{"formula": "CaCN2(01-12)/Ta3N5(001) heterojunction", "xc": "r²SCAN+rVV10 with HSE06 band edges", "valence offset (film less substrate) [eV]": -1.13, "conduction offset (film less substrate) [eV]": 1.49}
{"formula": "Si2N2O(110)/ferroelectric orthorhombic ZrO2(100) heterojunction", "xc": "r²SCAN+rVV10 with HSE06 band edges", "valence offset (film less substrate) [eV]": 1.38, "conduction offset (film less substrate) [eV]": 2.53}
{"formula": "TiO2(101) (I41/amd)/trigonal SiO2(10-10) heterojunction", "xc": "r²SCAN+rVV10 with HSE06 band edges", "valence offset (film less substrate) [eV]": 0.37, "conduction offset (film less substrate) [eV]": -3.91}
{"formula": "Ba2ZrO4(110)/Si2N2O(110) heterojunction", "xc": "r²SCAN+rVV10 with HSE06 band edges", "valence offset (film less substrate) [eV]": 0.380, "conduction offset (film less substrate) [eV]": -1.66}
{"formula": "RuAl2(001)/InSe(0001) (P63/mmc) heterojunction", "xc": "r²SCAN+rVV10 with HSE06 band edges", "valence offset (film less substrate) [eV]": 1.19, "conduction offset (film less substrate) [eV]": 0.66}
{"formula": "HfSe3(001)/SnWO4(010) heterojunction", "xc": "r²SCAN+rVV10 with HSE06 band edges", "valence offset (film less substrate) [eV]": -0.33, "conduction offset (film less substrate) [eV]": -1.28}
{"formula": "InGa3N4(010) [wurtzite (11-20)]/AlInN2(100) [wurtzite (11-20)] heterojunction", "xc": "r²SCAN+rVV10 with HSE06 band edges", "valence offset (film less substrate) [eV]": 0.295, "conduction offset (film less substrate) [eV]": -0.0326}
{"formula": "InGaAs2(001) [zincblende (100)]/Si(100) heterojunction", "xc": "r²SCAN+rVV10 with HSE06 band edges", "valence offset (film less substrate) [eV]": -0.31, "conduction offset (film less substrate) [eV]": -0.87}